Simulation summary

We ran DFT (r2SCAN) on amorphous nickel-calcium-tungsten-phosphorus (67 at.% Ni, 16 at.% Ca, 5 at.% W and 12 at.% P) (remark: a learned potential made the glass) and found that its density is 6.842 g/cm³ and its formation energy is -0.213 eV/atom.
When Ni4CuS8 (F-43m) is calculated with DFT (r2SCAN), the density is 4.34 g/cm³, the energy above competing phases is 52 meV/atom, the cohesive energy is 3.93 eV/atom and the states at Fermi level is 0.41 per eV per atom.
We ran r²SCAN+rVV10 on Sr11P10 (I4/mmm) and found that its density is 3.82 g/cm³.
We ran hybrid DFT (HSE06) on BiErO3 (R3c) and found that its density is 8.83 g/cm³ and its energy above competing phases is 45 meV/atom.
When GaCoIr2 (I4/mmm) (non-spin-polarized) is calculated with DFT (r2SCAN), the density is 16.27 g/cm³, the cohesive energy is 5.53 eV/atom and the states at Fermi level is 0.886 per eV per atom.
When Ti2MgN3 (C2/m) is calculated with DFT (r2SCAN), the density is 4.68 g/cm³, the energy above competing phases is -1 meV/atom, the cohesive energy is 5.94 eV/atom and the states at Fermi level is 0.29 per eV per atom.
We ran DFT (r2SCAN) on BiAg2F6 (Pmn21) and found that its density is 6.55 g/cm³.
We ran r²SCAN+rVV10 on melt-quenched amorphous germanium-silicon-tellurium-selenium (29 at.% Ge, 13 at.% Si, 42 at.% Te and 16 at.% Se) (remark: a learned potential made the glass) and found that its density is 4.76 g/cm³.
We ran DFT (r2SCAN) on MgSrLiNaF6 (P21) and found that its density is 3.60 g/cm³, its energy above competing phases is 38 meV/atom and its cohesive energy is 4.77 eV/atom.
We ran r²SCAN+rVV10 on melt-quenched amorphous indium-germanium-selenium (19 at.% In, 38 at.% Ge and 43 at.% Se) (remark: a learned potential made the glass) and found that its density is 5.28 g/cm³.
When Cr2Al3Y3O12 (Ia-3d) is calculated with DFT (r2SCAN), the density is 4.78 g/cm³, the energy above competing phases is -2 meV/atom and the cohesive energy is 6.57 eV/atom.
We ran DFT (PBEsol) on Au3BrI2 (Imm2) and found that its density is 8.152 g/cm³, its mean distance to the nearest neighbour is 2.617 Å, its lattice constant a is 4.517 Å, its lattice constant b is 11.81 Å, its lattice constant c is 7.058 Å and its mean distance from the Au site to its 4 nearest neighbours is 2.725 Å.
We ran r²SCAN+rVV10 on amorphous Zr90Hf10 oxynitride with 9% N (remark: a learned potential made the glass) and found that its density is 5.945 g/cm³, its Young's modulus is 147.857 GPa, its mean coordination of the cations is 6.420, its mean bond length is 2.137 Å and its formation energy is -3.466 eV/atom.
We ran DFT (r2SCAN) on Mg2Y3Ca2 (Cmmm) and found that its density is 2.84 g/cm³.
We ran DFT (r2SCAN) on In4Pt5Pd3 (P-1) and found that its density is 14.61 g/cm³, its mean distance to the nearest neighbour is 2.769 Å, its lattice constant a is 4.849 Å, its lattice constant b is 6.598 Å, its lattice constant c is 7.022 Å and its mean distance from Pd to its 12 nearest neighbours is 2.858 Å.
We ran r²SCAN+rVV10 on GeS2-II and found that its density is 3.25 g/cm³ and its cohesive energy is 3.80 eV/atom. Experimentally, GeS2 (phase not stated) has a cohesive energy of 3.63 eV per atom (heats of formation). Experimentally, GeS2 (β (low-temperature form)) has a density of 2.99 g/cm³.
We ran DFT (r2SCAN) on Sc2CSe (R-3m) and found that its density is 4.60 g/cm³, its energy above competing phases is 7 meV/atom, its cohesive energy is 5.93 eV/atom and its states at Fermi level is 0.05 per eV per atom.
We ran r²SCAN+rVV10 on melt-quenched amorphous tin-selenium (6 at.% Sn and 94 at.% Se) (remark: a learned potential made the glass) and found that its density is 4.34 g/cm³.
We ran r²SCAN+D3(BJ) on Zr3S2Se2Te2 (P3m1) (P3m1 ordering, 26% unlike pairs) and found that its density is 5.124 g/cm³, its mean distance to the nearest neighbour is 2.717 Å, its lattice constant a is 3.715 Å and its lattice constant c is 40.72 Å.
We ran DFT (PBEsol) on AlFeRu2 (Fm-3m) (biaxially strained by -1.6% in the (110) plane) (remark: not the ground state) and found that its density is 9.425 g/cm³, its mean distance to the nearest neighbour is 2.512 Å, its shortest distance from Al to its first shell of neighbours is 2.515 Å, its longest distance from Al to its first shell of neighbours is 2.557 Å and its strain normal to the (110) plane is 1.090 %.
When melt-quenched amorphous germanium-antimony-tellurium (6 at.% Ge, 40 at.% Sb and 54 at.% Te) is calculated with r²SCAN+rVV10 (remark: a learned potential made the glass), the density is 5.78 g/cm³.
When PbHfSi2O8 (P3) is calculated with DFT (r2SCAN), the density is 3.775 g/cm³, the mean distance to the nearest neighbour is 1.678 Å, the lattice constant a is 5.508 Å, the lattice constant c is 9.541 Å and the mean distance from the Pb site to its 4 nearest neighbours is 2.038 Å.
We ran r²SCAN+rVV10 on PbSe2 (P-3m1) and found that its density is 7.77 g/cm³, its energy above competing phases is 286 meV/atom, its cohesive energy is 2.98 eV/atom and its states at Fermi level is 0.61 per eV per atom.
When amorphous Si61B21P18 oxide is calculated with r²SCAN+rVV10 (remark: a learned potential made the glass), the density is 2.202 g/cm³, the Young's modulus is 51.073 GPa, the mean coordination of the cations is 3.826, the mean bond length is 1.565 Å and the formation energy is -2.740 eV/atom.